Simulation summary

- AgAlSiS4 (space group I-4), (100) surface, slab: large: the study of adsorption in HSE06 (starting from r2SCAN's structures) E_ads of CO (HSE06) -0.57 eV
- Ba2CaSn2N2 (space group #11): DFT-r2SCAN r2SCAN plasma frequency 2.13 eV, electrical resistivity of a square nanowire 8 nm wide at 300 K (r2SCAN) 25.8 uOhm cm, electrical resistivity due to phonon scattering at 77 K, calculated with Ziman's formula and the r2SCAN functional 10.10 uOhm cm, r2SCAN Drude scattering time τ at 300 K 19.3 fs, r2SCAN relative temperature coefficient of the electron-phonon resistivity, d(ln ρ)/dT, at 300 K 0.371 % per K, resistivity anisotropy ρ_max/ρ_min 46.01
- a-(Y2O3)0.418(SiO2)0.582: r2SCAN+rVV10 (remark: a learned potential made the glass) mean Born charge of O -2.05 e, mean Born charge of Si 3.19 e, mean Born charge of Y 3.70 e
- ZrAl2Ga (space group #139), using the ZrAl2Si cell parameters: DFT-HSE06 calculated band gap 0.00 eV
- C10H8I2N2Zn (space group #15): r2SCAN+rVV10 avg. Bader charge (N) -1.36 e, avg. Bader charge (H) 0.10 e, avg. Bader charge (Zn) 0.98 e, avg. Bader charge (C) 0.20 e, avg. Bader charge (I) -0.54 e
- La2ScAlO6 (space group #14), Al on the Sc site: r2SCAN with HSE06 band edges transition level ε(+1/+2) measured down from the CBM 5.54 eV, transition level ε(0/+1) measured from the VBM 0.50 eV, transition level ε(0/+1) measured down from the CBM 5.41 eV
- melilite-type Er2Be2GeO7: DFT-r2SCAN electric field gradient (EFG) V_zz at beryllium nuclei -0.44 ×10²¹ V/m², beryllium electric field gradient (EFG) asymmetry parameter 0.68, Be quadrupolar coupling magnitude 0.567 MHz, highest-frequency Be NQR line 0.305 MHz
- Li3Mn2ZrSe6 (space group #12): r2SCAN+SOC magneto-crystalline anisotropy energy density K_MCA 0.037 MJ/m³, magnetic anisotropy ΔE 0.028 meV per magnetic atom, net spin magnetization 0.44 T
- GeAsTe (space group #52): DFT-HSE06 high-frequency dielectric constant 9.72, refraction index 3.12, birefringence magnitude 0.440, normal-incidence reflectance below the band gap 0.265, electronic polarizability volume 15.7 Å³ per formula unit
- In3AsTe3 (space group #8): r2SCAN+SOC (remark: The undoped crystal's own electrons and holes change the coefficient by 10 μV/K or more up to 10¹⁸ per cm³ at 300 K, up to 10¹⁹ at 600 K and up to 10²⁰ at 900 K, and the second set's often at heavier doping and lower temperature too. Those values, of which some even have their sign reversed, hang on the gap, and on giving electrons and holes the same relaxation time. r2SCAN usually makes a gap too narrow. HSE06 gives these bands a gap of 0.37 eV) intrinsic Seebeck coefficient along the least conductive principal axis at 300 K -219 μV K⁻¹, intrinsic Seebeck coefficient along the least conductive principal axis at 600 K -161 μV K⁻¹, intrinsic Seebeck coefficient along the least conductive principal axis at 900 K -150 μV K⁻¹
- Al5PAs3Sb (space group #44): PET-OMAD-S (machine-learned potential) lowest zone-center optical phonon frequency (negative if imaginary) 59.45 cm-1
- PbUO4 (space group #57), valence-band holes: r2SCAN+SOC Seebeck coefficient α for a doping density of 1e+18/cm³ at 600 K 586 μV K⁻¹, Seebeck coefficient α for a doping density of 1e+19/cm³ at 600 K 388 μV K⁻¹, Seebeck coefficient α for a doping density of 1e+20/cm³ at 600 K 199 μV K⁻¹, Seebeck coefficient α for a doping density of 1e+21/cm³ at 600 K 54 μV K⁻¹
- Sr2Pt2Al (space group C2/c): DFT-r2SCAN bulk elastic modulus 71 GPa
- Ag2MgSnS4 (space group #40): DFT-PBEsol (remark: doubtful: the gap is so narrow that the bands may be inverted) average electron effective mass 0.09 mₑ
- 6H-SiC (space group P63mc), +0.75% shear strain between [1-100] and [11-20]: Tersoff (force field) elastic strain energy 0.329 meV per atom, stress in shear 1.357 GPa
- Sr3Al2O6 (space group #139): DFT-HSE06 calculated minimum direct energy gap 3.87 eV [observed: Sr3Al2O6 (Pa-3): band gap = 6.3 eV]